Formula & Space group & Method & Result \\
\hline
C$_{15}$H$_{13}$MnN$_{2}$O$_{4}$ & P-1 & r2SCAN+rVV10 & electron mass (at 8° from [1−10]) 23 m_e \\
LiVF$_{4}$ (lithium vanadium fluoride) & P2$_{1}$/c & r2SCAN+U & electron mass (at 9° from a) 14 m_e \\